r2SCAN+rVV10 predicts that KS3Sb (Amm2) has a total magnetic moment of 0.00 μB per formula unit.

r²SCAN gives Hf2FeGe2 (C2/m) a magnetic moment of 0.00 μB/formula unit.

r²SCAN gives Sr3AgHBrF3 (Pmmn) a total magnetic moment per formula unit of 0.00 μB.

r²SCAN gives Ag2Sr (Imma) a total magnetic moment of 0.00 μB per formula unit.

r²SCAN predicts that BLiSi (P6_3mc) has a net moment per formula unit of 0.00 μB.

r2SCAN+rVV10 predicts that BiSbTe3 (P21/m) has a magnetic moment of 0.00 μB/formula unit.

r2SCAN+rVV10 predicts that ZnRuP2O7 (P21/c) has a total magnetic moment of 0.00 μB per formula unit.

r²SCAN gives FeIr5 (Cm) (remark: other calculations of this phase find no net moment) a magnetic moment of 3.60 μB/formula unit.

r²SCAN gives BaSr3Co4F16 (Cm) (remark: another spin order may be lower) a total magnetic moment of 12.0 μB/formula unit.

r²SCAN predicts that Ta4GeB4C (R3m) has a total spin moment of 0.00 μB/formula unit.

r²SCAN gives AlRu16Si15 (Fm-3m) a total magnetic moment of 0.00 μB per formula unit.

r2SCAN+rVV10 gives O2STeTh2 (P4/nmm) a magnetic moment per formula unit of 0.00 μB.

HISS gives BaCrCuTe3 (P2_1/m) (remark: other calculations of this phase find no net moment) a magnetic moment of 3.0 μB per formula unit.

r2SCAN+rVV10 gives F2Se3Si2 (Pmn2_1) a net magnetic moment of 0.00 μB per formula unit.

mBEEF gives C3MoSiV (P3m1) (remark: another spin order may be lower) a net magnetic moment of 0.54 μB per formula unit.

LDA gives MnTa2Fe (P4/mmm) a net magnetic moment of 0.60 μB/formula unit.

r2SCAN+U predicts that F6MoNaTl2 (Fm-3m) has a magnetic moment per formula unit of 3.0 μB.

r²SCAN predicts that BaLi2S4Si (I-42m) has a magnetic moment of 0.00 μB/formula unit.

r²SCAN predicts that Al2As2CaP2Sr2 (C2/c) has a magnetic moment of 0.00 μB/formula unit.

r2SCAN+rVV10 gives BiIO (Cmcm) a total spin moment of 0.00 μB per formula unit.

r²SCAN predicts that As4Fe4Ti3 (Pm) has a net magnetic moment of 0.00 μB per formula unit.

r2SCAN+U+rVV10 gives CuS4O13 (P-1) (remark: the magnetic order is undecided) a M_tot of 1.00 μB per formula unit.

r2SCANh gives Bi4CGe5O18 (Pm) a total spin moment per formula unit of 0.00 μB.

r²SCAN predicts that CaPd7 (P6_3/mmc) (remark: the magnetic order is undecided) has a magnetic moment of 1.03 μB/formula unit.

r²SCAN gives Hf2Ni3V5 (P2/m) a net magnetic moment of 1.23 μB per formula unit.

r2SCAN+U predicts that Li4Ni3O16Sb2V3 (C2/m) has a magnetic moment of 1.00 μB/formula unit.

r²SCAN gives LaMnSbSi (I4/mmm) a total magnetic moment per formula unit of 0.00 μB.

r²SCAN predicts that Ga4GeLiO8 (F-43m) has a net moment per formula unit of 0.00 μB.

r2SCAN+rVV10 gives Al5BeCu4LiMg9Te20 (P1) a magnetic moment of 0.00 μB/formula unit.

LDA predicts that TiMoAl4 (F222) has a net moment per formula unit of 0.39 μB.

r2SCAN+rVV10 predicts that BBe2F2H4NO3 (R3) has a total spin moment of 0.00 μB/formula unit.

LAK gives Ca3Fe2O12Si3 garnet (remark: in its own antiferromagnetic order) a total spin moment per formula unit of 0.00 μB.